First-principles data

| formula | space group | theory | result |
|---|---|---|---|
| Y<sub>2</sub>Ni<sub>2</sub>In intermetallic | Immm, #71 | HISS | unit cell volume 198.2 Å³; number of formula units Z 2; volume per atom 19.82 Å³ |
| BaPdAgIn<sub>2</sub> intermetallic | I4mm, #107 | GGA-PBE | volume of the conventional unit cell 268.4 Å³; number of atoms in the cell 10 |
| Sr<sub>3</sub>Pt<sub>2</sub>O<sub>7</sub> (strontium platinum oxide) | C2/m, #12 | GGA-PBEsol | volume of the conventional unit cell 322.0 Å³; number of atoms in the cell 24 |
| Sr2Ir2Zn3 | C2/m | r²SCAN | cell volume V 296.9 Å³; number of atoms in the cell 14 |